Calculated properties

crystal, symmetry, system, theory, remark, net magnetic moment [μB per atom]
O₉Pa₂PuRb₃, P-3m1, -, r2SCAN, -, 0.20
CaMnSb₂, P4/nmm, -, AM05, -, 0.00
Co₅FeS₈, F-43m, -, r2SCAN, -, 0.07
B₂IrRe, Imm2, -, r2SCAN, -, 0.00
Ni4PdPt4, I4/mmm, -, r2SCAN, -, 0.53
MnSe₄V, P2/m, -, rVV10, -, 0.69
ordered CuSn₀.₅Ge₀.₅O₃, Pmm2, -, rVV10, not the ground state, 0.19
manganese gallium nitride (Mn₃GaN), Pm-3m, -, r2SCAN, -, 0.69
sodium iron arsenide (NaFeAs), P4/nmm, -, r2SCAN, -, 0.00
Ga8Bi3Sb5, P-4, -, r²SCAN+rVV10, -, 0.00
potassium copper phosphate (KCuPO₄), P2₁, -, r2SCAN, -, 0.00
AlFe₈Nb₃, P3m1, -, r2SCAN, -, 1.35
BeS₂Zn, Pmm2, -, HSE06, -, 0.00
FePtSb₄, P2/m, -, r2SCAN, -, 0.00
VIrCuGa, F-43m, "(110) surface, 10.5 Å film", r2SCAN, "doubtful: the cells may be in different spin or electronic states, so their differences needn't come from the stated change", 0.21
pseudobrookite-type Ga₂O₅Ti, -, -, HSE06, -, 0.00